Computed values

We ran G0W0 from r2SCAN, before the exciton on silicon diselenide [I4̄2d] and found that its calculated G0W0 band gap without excitonic effects is 4.03 eV.
We ran G0W0 from r2SCAN, before the exciton on W₂O₅I₂ [C2/c] and found that its calculated G0W0 band gap without excitonic effects is 0.95 eV.
We ran G0W0 from r2SCAN, before the exciton on Ba₃Sr₄O₇ [Immm] and found that its calculated G0W0 band gap without excitonic effects is 4.49 eV.